Within scattering in proportion to the density of states in PBEsol, rhombohedral Cs₃Ag₃As₂ (cesium silver arsenide) (space group R3̄m, no. 166) (temperature: 600, doping: 19) is found to have a Seebeck coefficient at 600 K and an electron concentration of 10¹⁹ cm⁻³ (scattering rate proportional to the DOS) of -264 μV/K and a p-type Seebeck coefficient S (10¹⁹ cm⁻³, 600 K, DOS-proportional scattering) of 482 μV/K.